Calculations on CuCo7 in P4/mmm with EAM (force field) yield a cell volume V of 89.94 Å³ and a number of formula units Z of 1.
With HSE06, we obtain for Au5In in P2/m a cell volume V (6 atoms) of 108.8 Å³.